Calculated properties

[MACE-MPA-0 (machine-learned potential)] cubic perovskite BaMoO3 in Pm-3m: unit-cell volume = 71.53 Å³, number of formula units Z = 1
[r2SCAN+rVV10] TaNb2WS8 in P-6m2: unit-cell volume = 231.6 Å³, number of formula units Z = 1, volume per atom = 19.30 Å³